Calculated properties

Calculations on ScPd5Al2 in I4/mmm with DFT-r2SCAN yield an imaginary part of the interband dielectric function at 3 eV of 17 and an imaginary part of the interband dielectric function at 5 eV of 7.0.
Calculations on SrCu2Sn in R-3m, rhombohedral with DFT-r2SCAN yield an imaginary part of the interband dielectric function at 0.5 eV of 16, an imaginary part of the interband dielectric function at 0.75 eV of 6.1, an imaginary part of the interband dielectric function at 1 eV of 20, an imaginary part of the interband dielectric function at 1.25 eV of 31, an imaginary part of the interband dielectric function at 1.5 eV of 19 and an imaginary part of the interband dielectric function at 2 eV of 13.
With DFT-r2SCAN, we obtain for CaPd4Si2 in P42/mnm, tetragonal an imaginary part of the interband dielectric function at 0.5 eV of 61, an imaginary part of the interband dielectric function at 0.75 eV of 42, an imaginary part of the interband dielectric function at 1 eV of 36, an imaginary part of the interband dielectric function at 1.25 eV of 27, an imaginary part of the interband dielectric function at 1.5 eV of 26 and an imaginary part of the interband dielectric function at 2 eV of 16.
With r²SCAN+rVV10, we obtain for CaLaTe2 in P63/mmc, hexagonal an imaginary part of the interband dielectric function at 3 eV of 5.2 and an imaginary part of the interband dielectric function at 5 eV of 9.3.
Calculations on LaRhCuAl5 in Imm2, orthorhombic with DFT-r2SCAN yield an imaginary part of the interband dielectric function at 0.5 eV of 48, an imaginary part of the interband dielectric function at 0.75 eV of 44, an imaginary part of the interband dielectric function at 1 eV of 37, an imaginary part of the interband dielectric function at 1.25 eV of 23, an imaginary part of the interband dielectric function at 1.5 eV of 24 and an imaginary part of the interband dielectric function at 2 eV of 24.
Calculations on SrCu2GaAl in P4/nmm, tetragonal with DFT-r2SCAN yield an imaginary part of the interband dielectric function at 0.5 eV of 74, an imaginary part of the interband dielectric function at 0.75 eV of 51, an imaginary part of the interband dielectric function at 1 eV of 31, an imaginary part of the interband dielectric function at 1.25 eV of 27, an imaginary part of the interband dielectric function at 1.5 eV of 23 and an imaginary part of the interband dielectric function at 2 eV of 11.
Calculations on Sr2ScZn3Sn4 in P-4m2 with DFT-r2SCAN yield an imaginary part of the interband dielectric function at 0.5 eV of 26, an imaginary part of the interband dielectric function at 0.75 eV of 17, an imaginary part of the interband dielectric function at 1 eV of 11, an imaginary part of the interband dielectric function at 1.25 eV of 14, an imaginary part of the interband dielectric function at 1.5 eV of 22 and an imaginary part of the interband dielectric function at 2 eV of 20.
Calculations on Sc2RhGa8 in P4/mmm with DFT-r2SCAN yield an imaginary part of the interband dielectric function at 3 eV of 17 and an imaginary part of the interband dielectric function at 5 eV of 8.3.
With DFT-r2SCAN, we obtain for Ag3Au4Ga2 in C2/m, monoclinic an imaginary part of the interband dielectric function at 3 eV of 6.7 and an imaginary part of the interband dielectric function at 5 eV of 4.2.
With r²SCAN+rVV10, we obtain for SrAuBi3 in Pmn21, orthorhombic an imaginary part of the interband dielectric function at 0.5 eV of 50, an imaginary part of the interband dielectric function at 0.75 eV of 33, an imaginary part of the interband dielectric function at 1 eV of 32, an imaginary part of the interband dielectric function at 1.25 eV of 34, an imaginary part of the interband dielectric function at 1.5 eV of 22 and an imaginary part of the interband dielectric function at 2 eV of 20.
With r²SCAN+rVV10, we obtain for Ba2Pd3AgSb4 in P-4m2, tetragonal an imaginary part of the interband dielectric function at 0.5 eV of 52, an imaginary part of the interband dielectric function at 0.75 eV of 39, an imaginary part of the interband dielectric function at 1 eV of 27, an imaginary part of the interband dielectric function at 1.25 eV of 18, an imaginary part of the interband dielectric function at 1.5 eV of 11 and an imaginary part of the interband dielectric function at 2 eV of 7.0.
Calculations on Mg2PdSi2 in C2/m, monoclinic with DFT-r2SCAN yield an imaginary part of the interband dielectric function at 3 eV of 22 and an imaginary part of the interband dielectric function at 5 eV of 6.6.
Calculations on Y3Zn4Si4 in Immm, orthorhombic with DFT-r2SCAN yield an imaginary part of the interband dielectric function at 3 eV of 16 and an imaginary part of the interband dielectric function at 5 eV of 11.
Calculations on CaLa2Ag in Immm, orthorhombic with DFT-r2SCAN yield an imaginary part of the interband dielectric function at 3 eV of 7.1 and an imaginary part of the interband dielectric function at 5 eV of 3.4.
Calculations on Sc8As3Se4S in R-3m, rhombohedral with DFT-r2SCAN yield an imaginary part of the interband dielectric function at 3 eV of 6.3 and an imaginary part of the interband dielectric function at 5 eV of 9.2.
Calculations on Mg4NiAu3 in P4/mmm, tetragonal with DFT-r2SCAN yield an imaginary part of the interband dielectric function at 3 eV of 5.2 and an imaginary part of the interband dielectric function at 5 eV of 2.7.